First-principles data

We ran HSE06 + SOC on Ba2Cu3P4 (space group #72) and found that its intrinsic conductivity per unit relaxation time (σ/τ) at T = 300 K is 190 ×10¹⁸ per Ω m s, its intrinsic conductivity per unit relaxation time (σ/τ) at T = 600 K is 180 ×10¹⁸ per Ω m s and its intrinsic conductivity per unit relaxation time (σ/τ) at T = 900 K is 180 ×10¹⁸ per Ω m s.
When Sr3Co(CN)3 (space group P63/m) is calculated with HSE06 + SOC, the intrinsic σ/τ along the a axis at 900 K is 0.00044 ×10¹⁸ per Ω m s and the relaxation-time-normalized electrical conductivity of the undoped crystal parallel to the c axis at 900 K is 0.00030 ×10¹⁸ per Ω m s.